Computed values

Compound; Symmetry; Theory; Result
CeRuAsO; P4/nmm, #129; r²SCAN; bulk modulus 95 GPa
Y3MnO6; P2/c, #13; r2SCAN+U; net magnetic moment 0.00 μB per atom